Computed values

Compound & Space group & Case & Functional & Remark & Result \\
\hline
Na$_{14}$Cd$_{2}$O$_{9}$ & #147 & free carriers (electrons) & HSE06 + spin-orbit coupling & - & highest power factor normalised by the relaxation time at 300 K 2.5 ×10¹⁰ W/(m K² s); highest power factor normalised by the relaxation time at 600 K 7.0 ×10¹⁰ W/(m K² s); highest power factor normalised by the relaxation time at 900 K 13 ×10¹⁰ W/(m K² s) \\
Tb$_{3}$WB$_{7}$ & #63 & positive charge carriers (holes) & r2SCAN + spin-orbit coupling & The undoped crystal's own electrons and holes change the coefficient by 10 μV/K or more up to 10²¹ per cm³ at 300 K, up to 10²¹ at 600 K and up to 10²¹ at 900 K, and the second set's often at heavier doping and lower temperature too. Those values, of which some even have their sign reversed, hang on the overlap, and on giving electrons and holes the same relaxation time. r2SCAN can close a real gap. In the DFT code and without spin-orbit coupling, HSE06 gives these bands no gap & highest power factor normalised by the relaxation time at 300 K 16 ×10¹⁰ W/(m K² s); highest power factor normalised by the relaxation time at 600 K 12 ×10¹⁰ W/(m K² s); highest power factor normalised by the relaxation time at 900 K 5.0 ×10¹⁰ W/(m K² s) \\
Sr3Sc2O6 & I4/mmm & electrons & HSE06 + spin-orbit coupling & - & highest power factor normalised by the relaxation time at 300 K 6.0 ×10¹⁰ W/(m K² s); highest power factor normalised by the relaxation time at 600 K 12 ×10¹⁰ W/(m K² s); highest power factor normalised by the relaxation time at 900 K 18 ×10¹⁰ W/(m K² s) \\
pyrochlore Lu2Ti2O7 & Fd-3m & holes & r2SCAN + spin-orbit coupling & - & highest power factor normalised by the relaxation time at 300 K 30 ×10¹⁰ W/(m K² s); highest power factor normalised by the relaxation time at 600 K 49 ×10¹⁰ W/(m K² s); highest power factor normalised by the relaxation time at 900 K 50 ×10¹⁰ W/(m K² s) \\
SiP & #166 & free carriers (electrons) & r2SCAN + spin-orbit coupling & The undoped crystal's own electrons and holes change the coefficient by 10 μV/K or more up to 10¹⁸ per cm³ at 600 K and up to 10¹⁹ at 900 K, and the second set's often at heavier doping and lower temperature too. Those values hang on the gap, and on giving electrons and holes the same relaxation time. r2SCAN usually makes a gap too narrow. HSE06 gives these bands a gap of 1.09 eV & highest power factor normalised by the relaxation time at 300 K 31 ×10¹⁰ W/(m K² s); highest power factor normalised by the relaxation time at 600 K 95 ×10¹⁰ W/(m K² s); highest power factor normalised by the relaxation time at 900 K 160 ×10¹⁰ W/(m K² s) \\
Ba6Mg7H26 & Immm & electrons & r2SCAN + spin-orbit coupling & - & highest power factor normalised by the relaxation time at 300 K 8.8 ×10¹⁰ W/(m K² s); highest power factor normalised by the relaxation time at 600 K 15 ×10¹⁰ W/(m K² s); highest power factor normalised by the relaxation time at 900 K 18 ×10¹⁰ W/(m K² s) \\
Zr(PO4)F & C2/c & holes & HSE06 + spin-orbit coupling & The holes are so heavy that they may hop rather than move in bands, which the calculation assumes & highest power factor normalised by the relaxation time at 300 K 17 ×10¹⁰ W/(m K² s); highest power factor normalised by the relaxation time at 600 K 24 ×10¹⁰ W/(m K² s); highest power factor normalised by the relaxation time at 900 K 27 ×10¹⁰ W/(m K² s) \\
CsPO$_{2}$F$_{2}$ & #62 & free carriers (electrons) & r2SCAN + spin-orbit coupling & - & highest power factor normalised by the relaxation time at 900 K 15 ×10¹⁰ W/(m K² s) \\
Li$_{3}$AsO$_{4}$ & #31 & free carriers (electrons) & HSE06 + spin-orbit coupling & - & highest power factor normalised by the relaxation time at 300 K 3.1 ×10¹⁰ W/(m K² s); highest power factor normalised by the relaxation time at 600 K 8.7 ×10¹⁰ W/(m K² s); highest power factor normalised by the relaxation time at 900 K 16 ×10¹⁰ W/(m K² s) \\
YF$_{3}$ & #165 & free carriers (electrons) & HSE06 + spin-orbit coupling & The electrons are so heavy that they may hop rather than move in bands, which the calculation assumes & highest power factor normalised by the relaxation time at 300 K 15 ×10¹⁰ W/(m K² s); highest power factor normalised by the relaxation time at 600 K 16 ×10¹⁰ W/(m K² s); highest power factor normalised by the relaxation time at 900 K 16 ×10¹⁰ W/(m K² s) \\
ordered CaTe$_{0.8}$Se$_{0.2}$ & #71 & positive charge carriers (holes) & HSE06 + spin-orbit coupling & - & (S²σ/τ)_max at T = 300 K subject to abs(S) ≥ 100 μV/K 4.0 ×10¹⁰ W/(m K² s) \\
MgCd3Te4 & P-43m & electrons & r2SCAN + spin-orbit coupling & - & highest power factor normalised by the relaxation time at 300 K 1.4 ×10¹⁰ W/(m K² s); highest power factor normalised by the relaxation time at 600 K 3.8 ×10¹⁰ W/(m K² s); highest power factor normalised by the relaxation time at 900 K 7.3 ×10¹⁰ W/(m K² s) \\
CaSc$_{2}$O$_{4}$ & #62 & positive charge carriers (holes) & HSE06 + spin-orbit coupling & - & highest power factor normalised by the relaxation time at 300 K 9.7 ×10¹⁰ W/(m K² s); highest power factor normalised by the relaxation time at 600 K 24 ×10¹⁰ W/(m K² s); highest power factor normalised by the relaxation time at 900 K 34 ×10¹⁰ W/(m K² s) \\
Ba2PtHfO6 & Fm-3m & holes & r2SCAN + spin-orbit coupling & - & highest power factor normalised by the relaxation time at 300 K 16 ×10¹⁰ W/(m K² s); highest power factor normalised by the relaxation time at 600 K 29 ×10¹⁰ W/(m K² s); highest power factor normalised by the relaxation time at 900 K 33 ×10¹⁰ W/(m K² s) \\
Ba$_{3}$In$_{2}$(PO$_{4}$)$_{4}$ & #14 & positive charge carriers (holes) & r2SCAN + spin-orbit coupling & The holes are so heavy that they may hop rather than move in bands, which the calculation assumes & highest power factor normalised by the relaxation time at 300 K 4.4 ×10¹⁰ W/(m K² s); highest power factor normalised by the relaxation time at 600 K 4.6 ×10¹⁰ W/(m K² s); highest power factor normalised by the relaxation time at 900 K 4.7 ×10¹⁰ W/(m K² s) \\
TcP$_{3}$ & #62 & free carriers (electrons) & r2SCAN + spin-orbit coupling & The undoped crystal's own electrons and holes change the coefficient by 10 μV/K or more up to 10¹⁹ per cm³ at 600 K and up to 10²⁰ at 900 K, and the second set's often at heavier doping and lower temperature too. Those values hang on the gap, and on giving electrons and holes the same relaxation time. r2SCAN usually makes a gap too narrow. HSE06 gives these bands a gap of 0.90 eV & highest power factor normalised by the relaxation time at 300 K 21 ×10¹⁰ W/(m K² s); highest power factor normalised by the relaxation time at 600 K 55 ×10¹⁰ W/(m K² s); highest power factor normalised by the relaxation time at 900 K 78 ×10¹⁰ W/(m K² s) \\